First-principles data

tetragonal Mn2VLa (space group P4/nmm)
functional: r2SCAN
remark: the magnetic order is undecided
total magnetic moment: 0.73 μB per formula unit

orthorhombic vanadium(II) selenide (space group Cmcm)
functional: SCAN
magnetic moment per formula unit: 0.00 μB

rhombohedral Al2SrSb2O7 (space group R32)
functional: r2SCAN
net moment: 0.00 μB/formula unit

rhombohedral PuAc3Cs3O8 (space group R-3m)
functional: r²SCAN+U
total magnetic moment: 4.00 μB per formula unit

monoclinic Cu5Mn3 (space group P2/m)
functional: r2SCAN
net moment: 0.00 μB/formula unit

tetragonal ZnCd4Te5 (space group I-4)
functional: r²SCAN+rVV10
net moment per formula unit: 0.00 μB

triclinic Ir4Sr7O19 (space group P-1)
functional: r2SCAN
magnetic moment: 0.00 μB per formula unit

triclinic TiGd3O6 (space group P1)
functional: r²SCAN+U
remark: the magnetic order is undecided
total spin moment: 6.67 μB/formula unit

BaV3Mn4O12 (space group P1)
functional: PBE+U
remark: another spin order may be lower
magnetic moment: 21.0 μB/formula unit

Mn4Ta2O9 (space group Cc)
functional: r2SCAN
net moment per formula unit: 0.00 μB

Mg3Sc4Rh (space group P4/mmm)
functional: HSE06
remark: doubtful
net magnetic moment: 0.38 μB per formula unit

tetragonal Ga5Mn2Ti (space group I4/mmm)
functional: optB88-vdW
total spin moment per formula unit: 5.10 μB

monoclinic Mn6S3SeTe2 (space group Cm)
functional: r2SCAN
remark: another spin order may be lower
total magnetic moment per formula unit: 29.98 μB

triclinic Zn15MnGe16As24P8 (space group P1)
functional: HSEsol
remark: the magnetic order is undecided
magnetic moment: 5.00 μB per formula unit

cubic HfMn2V (space group Fm-3m)
functional: r2SCAN
remark: doubtful
total spin moment per formula unit: 2.68 μB

monoclinic ZrGa3O6 (space group Pc)
functional: r2SCAN
magnetic moment: 0.00 μB/formula unit

trigonal Y3O3BrF2 (space group P-3m1)
functional: r²SCAN+rVV10
total magnetic moment: 0.00 μB per formula unit

tetragonal Pd2UGe2 (space group I4/mmm)
functional: BEEF-vdW
net moment: 0.00 μB/formula unit

L10 MnGa (space group P4/mmm)
functional: PBE
remark: other calculations of this phase find no net moment
net magnetic moment: 2.31 μB/formula unit

tetragonal Cd3Mg2Se5 (space group I-4m2)
functional: r²SCAN+rVV10
total magnetic moment per formula unit: 0.00 Bohr magnetons

tetragonal Co2SiGe (space group P4/mmm)
functional: LDA
remark: another spin order may be lower
magnetic moment: 1.25 μB/formula unit

LiCrTi2N4 (space group Imma)
functional: PBEsol
total spin moment per formula unit: 0.00 μB

monoclinic In5CsS8 (space group C2/m)
functional: r2SCAN
total magnetic moment: 0.00 μB per formula unit

Th3Sn2Se8 (space group R-3m)
functional: r²SCAN+rVV10
magnetic moment: 0.00 μB/formula unit